melt-quenched amorphous Si0.57Ba0.27B0.16O0.582N0.712 by r²SCAN+rVV10 (remark: a learned potential made the glass) => average bond length 2.158 angstrom, energy of formation ΔEf -1.977 eV per atom